{"compound": "In8AlGaP6As4", "space_group": "C2", "method": "r²SCAN", "unit cell volume (40 atoms) [Å³]": 1025}
{"compound": "Al2 Ca1 Ge2", "space_group": "#164", "method": "LDA", "unit cell volume (Z = 1) [Å³]": 102.5, "volume per atom [Å³]": 20.49}
{"compound": "Ba3 Bi2", "space_group": "#164", "method": "HSE06", "unit cell volume [Å³]": 233.8, "number of formula units Z": 1}
{"compound": "Co4 Cu4 Ru1", "space_group": "#139", "method": "SevenNet-l3i5 (machine-learned potential)", "unit cell volume (18 atoms) [Å³]": 208.1}
{"compound": "Sn7Si5", "space_group": "P3m1", "method": "PBE", "unit cell volume [Å³]": 351.8, "number of formula units Z": 1}
{"compound": "Re1 Ta1 Te4", "space_group": "#38", "method": "rev-vdW-DF2", "unit cell volume [Å³]": 312.8, "number of formula units Z": 2}
{"compound": "Cu2 Pd1 Sc2", "space_group": "#139", "method": "HSE06", "unit cell volume (10 atoms) [Å³]": 163.9, "volume per atom [Å³]": 16.39}
{"compound": "Ga1 N5 Sc4", "space_group": "#12", "method": "PBEsol", "unit cell volume [Å³]": 216.7, "number of formula units Z": 2}
{"compound": "Cd1 Cu2 O5 Zn2", "space_group": "#160", "method": "MACE-MPA-0 (machine-learned potential)", "unit cell volume (hexagonal axes) [Å³]": 389.1, "number of atoms in the cell": 30}
{"compound": "Ag1 S2 Te1", "space_group": "#31", "method": "HSE06", "unit cell volume (Z = 2) [Å³]": 200.2}
{"compound": "Al1 Ga1 Nd1 O6 Tb1", "space_group": "#4", "method": "HSE06", "unit cell volume (20 atoms) [Å³]": 217.4}
{"compound": "stannite Cu₂HgSnSe₄", "method": "r²SCAN+rVV10", "unit cell volume (16 atoms) [Å³]": 388.6}